DFT (r2SCAN) gives Rb2CdF6 [#225] an enthalpy of formation of -2.09 eV/atom.
DFT (r2SCAN) predicts that BaYbZn2Sn2 [#164] has an enthalpy of formation of -0.62 eV/atom.
DFT-LDA gives BeCu2SnSe4 [#82] an enthalpy of formation of -0.39 eV/atom.
rSCAN predicts that Al3P2As [#44] (remark: doubtful: it includes the strain energy of another functional's geometry) has an enthalpy of formation of -0.73 eV/atom.
GAM gives Ba2Ta2Se2OF2 [I4/mmm] an enthalpy of formation of -1.71 eV/atom.
DFT-LDA gives CaIrGaSi [#160] (remark: doubtful: it includes the strain energy of another functional's geometry) an enthalpy of formation of -0.64 eV/atom.
DFT (r2SCAN) predicts that La3Rh2Pd2Ge4 [Immm] has an enthalpy of formation of -0.94 eV/atom.
DFT (r2SCAN) predicts that Mg4Pd3Au [R-3m] has an enthalpy of formation of -0.69 eV/atom.
Measurements on W10O29 (P2/m) find a formation enthalpy of -16200 kJ/mol for W20O58 (monoclinic). MS2 gives Magnéli phase W10O29 an enthalpy of formation of -2.13 eV/atom.
r2SCAN+rVV10 gives KTl2CdCl5 [#71] an enthalpy of formation of -1.48 eV/atom.
DFT (r2SCAN) predicts that NaNbSeS [#186] has an enthalpy of formation of -1.31 eV/atom.
r2SCAN+SOC gives CsVS3 [C2221] (remark: doubtful: it includes the strain energy of another functional's geometry) an enthalpy of formation of -1.18 eV/atom.
SevenNet-0 (machine-learned potential) predicts that CdAgBi [#186] has an enthalpy of formation of 0.03 eV/atom.
r2SCAN+rVV10 predicts that Sr2MgBiSb [#36] has an enthalpy of formation of -1.05 eV/atom.
DFT (r2SCAN) gives Rb3Pt2O4 [#63] an enthalpy of formation of -1.18 eV/atom.
DFT (r2SCAN) gives TlCrP2S7 [C2] an enthalpy of formation of -0.54 eV/atom.